Computed values

vdW-DF3-opt2 run on Ge2 Sn1 Sr2 (P2/m) finished: unit cell volume (5 atoms) = 137.9 Å³